Computed values

Zr2VAl3 (space group R-3m) / HSE / cell volume (hexagonal axes) 321.1 Å³ / number of atoms in the cell 18 / volume per atom 17.84 Å³
ZrTaB4 (space group Immm) / optB88-vdW / volume of the unit cell 117.4 Å³ / number of formula units Z 2
Sr2CoZn2F10 (space group C2/m) / PBE+U / unit-cell volume (Z = 4) 799.8 Å³
CdHgTe2 (space group Pmm2) / Stillinger-Weber (force field) / cell volume V 406.1 Å³ / number of atoms in the cell 12
PdCu3 (space group I4/mmm) / r²SCAN / unit cell volume (Z = 2) 99.12 Å³ / volume per atom 12.39 Å³
ZrGa6 (space group Fm-3m) / HSE / conventional cell volume (28 atoms) 519.5 Å³ / volume per atom 18.55 Å³
BeTe (space group R-3m) / r2SCAN+rVV10 / unit-cell volume (hexagonal axes, Z = 6) 282.5 Å³ / volume per atom 23.54 Å³
Ca2Y2Au3 (space group R-3m) / r²SCAN / cell volume V (hexagonal axes, 21 atoms) 550.6 Å³ / volume per atom 26.22 Å³
ZrZnSn (space group P63/mmc) / AM05 / cell volume V (6 atoms) 114.7 Å³
NdMn2Si2 (space group I4/mmm) / GGA-PBE / unit cell volume 165.3 Å³ / number of atoms in the cell 10 / volume per atom 16.53 Å³
LiYAuGa (space group F-43m) / rSCAN / unit cell volume 313.9 Å³ / number of formula units Z 4
SrYPb4 (space group I-4m2) / HISS / unit cell volume (Z = 2) 398.5 Å³